Computed values

According to HSE, Cr5Cu [P4/mmm] has a volume of 11.3 Å3/atom.
According to HSE06+D3(BJ), Bi2InSbSTe5 [#6] has a computed band-gap energy of 0.61 eV.
According to r2SCAN+rVV10, P-3m1 SnS2(0001) covered by Pm-3m K3OI(100) has a work per unit area to separate the interface into two free surfaces of 0.54 J/m², a minimum atom–atom distance between film and substrate of 3.13 Å and an interfacial dipole shift of -2.62 eV.
At the r2SCAN+rVV10 level, La6BiAs2Se3 [#12] shows an Im ε_inter at ħω = 0.5 eV of 14, an Im ε_inter at ħω = 0.75 eV of 3.7, an Im ε_inter at ħω = 1 eV of 1.5, an Im ε_inter at ħω = 1.25 eV of 0.87, an Im ε_inter at ħω = 1.5 eV of 0.81 and an Im ε_inter at ħω = 2 eV of 3.1.
At the HSE level, ZrVSi2O7 [#5] shows a computed band-gap energy of 3.07 eV.
At the r2SCAN + SOC level, electrons as charge carriers in Ti2GeO6 [#72] shows a thermopower at 900 K for a doping level of 1e+18 cm⁻³ of -829 uV/K, a thermopower at 900 K for a doping level of 1e+19 cm⁻³ of -631 uV/K, a thermopower at 900 K for a doping level of 1e+20 cm⁻³ of -433 uV/K and a thermopower at 900 K for a doping level of 1e+21 cm⁻³ of -240 uV/K.
According to r2SCAN+U, Cs3MnO4 [#121] has an E_f of -1.73 eV/atom.
According to RPA+ on r2SCAN's orbitals, diffusion of As-site P via As vacancies in InGaAs2 (ordered zinc-blende, charge state +1) (remark: r2SCAN's gap at that k-point is only 0.44 eV in one structure, and the RPA is unsure at small gaps; this method missed its lab check) has a migration barrier in the (0 0 1) plane of 2.46 eV.
According to r2SCAN with HSE06 band edges, a substitutional O impurity at the As site in BeSiAsP [#24] has a (+1/0) level relative to the valence band maximum of 0.99 eV, a (+1/0) level's depth below the conduction band minimum of 0.53 eV, a (0/-1) level relative to the valence band maximum of 1.14 eV and a (0/-1) level's depth below the conduction band minimum of 0.38 eV.
According to r2SCAN+rVV10, non-crystalline La2O3–ZrO2 (39.9 mol% La2O3, 60.1 mol% ZrO2) (remark: a learned potential made the glass; this method failed its lab check; its conductivities tend to be low) has a diffuson thermal conductivity (Allen-Feldman) at 300 K of 0.778 W m⁻¹ K⁻¹ and a thermal diffusivity α at 300 K of 0.351 mm²/s.
According to r²SCAN, a neutral As vacancy in SrGa2As2 [P2/m] (site 2n at 0.24 0.5 0.02, As-rich) has an energy of formation with atoms fixed at their unrelaxed positions of 3.62 eV.
At the r2SCAN+rVV10 level, Tl4TeSe4 [#12] shows a Tl 6s electron count per atom (filled states) of 1.8, a thallium 6s band centre (filled states only, Fermi level at zero) of -4.96 eV, a Tl 6p electron count per atom (filled states) of 1.2, a Te 5s electron count per atom (filled states) of 2.0, a tellurium 5s band centre (filled states only, Fermi level at zero) of -11.69 eV and a Te 5p electron count per atom (filled states) of 3.2.
At the HSE level, Au on Si's site next to N on Si's site in diamond cubic Si [Fd-3m] (remark: another spin is within 0.1 eV) shows a spin magnetic moment in the 0 charge state of 2 μB.
At the HSE level, TlCu3S2 [#12] shows a high-frequency dielectric constant of 9.18, an index of refraction of 3.03, an optical anisotropy Δn of 0.103, a reflectivity below the band gap of 0.254 and an electronic polarisability of 18.8 Å³ per formula unit.
According to r²SCAN, ZrTi4Co5 [#123] has a C_abs/V of a small sphere in water (400–700 nm) of 8.4 μm²/μm³ and a C_abs/V of a small sphere in water (700–1350 nm) of 6.3 μm²/μm³.
According to r²SCAN, Sr2HfSnO6 [P21/c] has a ratio of bulk to shear moduli (K/G) of 1.82, a longitudinal wave speed cL of 6.41 km s⁻¹, a transverse acoustic velocity of 3.61 km s⁻¹, a vm of 4.02 km s⁻¹, a characteristic Debye temperature Θ of 503 K and a κph,min of 1.3 W m⁻¹ K⁻¹.